First-principles data

Ba₄Te₃Br (I4/mmm, tetragonal) / r2SCAN+rVV10 / volume of the unit cell 658.7 Å³ / number of formula units Z 2 / volume per atom 41.17 Å³